DFT results

When NiO in #225 is calculated with r2SCAN+rVV10 (remark: doubtful; other calculations of this phase find no net moment), the total spin moment per formula unit is 2.0 μB.

We ran r2SCAN meta-GGA on Li5CaYbBi3 in I4mm and found that its total spin moment per formula unit is 0.00 μB.